Calculated properties

formula & space group & method & remark & result \\
\hline
Ba2Mn3As2O2 & I4/mmm & r2SCAN+SOC & not the ground state & magnetic moment 9.95 μB per formula unit \\
Mn₆SnGeC₂ & P4/mmm & PBE & another spin order may be lower & net magnetic moment 6.28 μB per formula unit \\
Ba2CoWO6 & Fm-3m & r2SCAN & - & total spin moment per formula unit 0.00 μB \\
Sr₇PbCu₈O₁₆ & I4/mmm & r2SCAN+U & - & magnetic moment 0.00 μB per formula unit \\
TlThNS & P3̄m1 & HSE06 & - & magnetic moment 0.00 μB per formula unit \\
CdCl2-type CoCl₂ & - & B3LYP & other calculations of this phase find no net moment & net magnetic moment 3.0 μB/formula unit \\
Cu₁₅Sb₄SiTe₂₀ & I4̄ & r2SCAN & - & magnetic moment 0.00 μB/formula unit \\
Li₄Mn₂V₃Sb₃O₁₆ & Cm & r2SCAN+U & - & magnetic moment 0.00 μB/formula unit \\
Y₃BO₃N₂ & P6̄m2 & r2SCAN & - & magnetic moment 0.00 μB/formula unit \\
NiNb2O6 & P42/n & r2SCAN+U & - & magnetic moment 0.00 μB/formula unit \\
RbPa₃O₈ & R3̄m & r2SCAN+rVV10 & - & total magnetic moment per formula unit 0.00 μB \\
Na3Li2Hg3 & P63/mcm & r2SCAN+rVV10 & - & total magnetic moment 0.00 μB per formula unit \\
CuCdSi₃Sb₅ & P1 & r2SCAN+rVV10 & - & total spin moment 0.00 μB/formula unit \\
Na3Li3Sb2 & P-3m1 & r2SCAN+rVV10 & - & net moment per formula unit 0.00 μB \\
La3Ir2Zn3 & Cmcm & r2SCAN & - & total spin moment 0.00 μB/formula unit \\
NdRu₃B₂ & P6/mmm & r2SCAN & 4f moments left out & total spin moment per formula unit 0.00 μB \\